Calculated properties

r²SCAN+U run on gold chromium fluoride (AuCrF6) (space group R-3) (remark: without LO-TO splitting) finished: highest phonon wavenumber at q = 0 (without LO–TO splitting) = 507 cm⁻¹
r²SCAN0 run on chalcopyrite ZnSiP2 (space group I-42d) finished: isotropic shear modulus = 61.5 GPa, E (polycrystalline average) = 152 GPa, ν_iso = 0.239, elastic constant C11 = 155 GPa, elastic constant C12 = 64.4 GPa, elastic constant C13 = 71.3 GPa